Computed values

According to HSE06, Dy on Cd's site in CdZn4Se5 (space group I-4m2) (remark: 4f levels left out) has a transition level above valence band (+1/0) of 2.09 eV and a transition level below conduction band (+1/0) of 0.02 eV.
At the r2SCAN+U level, Ba2CoRuO6 (space group C2/m) shows a highest phonon frequency of 714 cm-1, a mean phonon frequency of 317 cm-1, a Debye temperature of the mean phonon frequency of 608 K, a widest phonon gap of 0 cm-1, a zero point energy of 59.0 meV/atom and an isochoric specific heat at 298 K of 0.376 J/(g K).
According to HSE06, Ba3MgNb2O9 (space group P-3m1) has a computed band gap of 4.3 eV.
According to r2SCAN+U, YW2MoO8 (space group P2/c) has a nearest neighbours (W–O) of 1.86 Å, a nearest neighbours (Mo–O) of 2.09 Å and a nearest neighbours (Y–O) of 2.18 Å.
At the r²SCAN level, Sc2IrPd (space group Fm-3m) shows a states at the Fermi level per eV per atom of its element (Sc 3d) of 0.42, a states at the Fermi level per eV per atom of its element (Ir 5d) of 0.23 and a states at the Fermi level per eV per atom of its element (Pd 4d) of 0.23.
According to r2SCAN+rVV10 shifted to the HSE06 gap, CsNaAg2Po2 (space group P-3m1) has a refractive index at 589 nm (across c) of 2.93 and a refractive index at 589 nm (along c) of 2.89.
At the r2SCAN with HSE06 band edges level, a H interstitial in CaInF5 (space group C2/c) shows a transition level above valence band (+1/0) of 5.08 eV and a transition level below conduction band (+1/0) of 2.29 eV.
At the HSE06 level, MgAgInSn (space group P3m1) shows a density of states within about 0.2 eV of the Fermi level of 0.239 states/eV per atom and a mean Fermi velocity of 10.65 10⁵ m/s.
At the r²SCAN level, CuSeO4 (space group Pnma) (300 K) shows a cubic forces at classical thermal displacements percent of harmonic of 17, a four phonon percent of heat carrying phonons scattering of 18 and a tunnelling percent of conductivity of 14.
At the vdW-DF level, Al2SeSBrCl (space group Pm) (1 + 1 superlattice) shows a hole mass (harmonic mean over directions) of 1.187 m_e.
According to r²SCAN, ordered Sr0.5Ca0.5O (space group P-3m1) has an energy of formation of -3.0 eV/atom.
At the r²SCAN level, PtGe3P2 (space group P1) shows a volume of 19 Å³/atom.
At the r2SCAN+U level, RaCo2(PO4)2 (space group R-3) shows a mean electron mass of 6.40 m_e.
According to r2SCAN+rVV10, a (210) slab of MgGa2GeN4 (space group Pmn21) has a surface energy of 2.1 J/m2.
According to HSE06, Ag2Cd3P10 (space group R3m) has a computed band gap of 1.5 eV.
At the r2SCAN+rVV10 level, TiO2 (110) (P42/mnm) grown on SrGa2Te4 (010) shows a work of separation of 0.43 J/m², a shortest distance across of 2.49 Å and an interface dipole of 0.95 eV.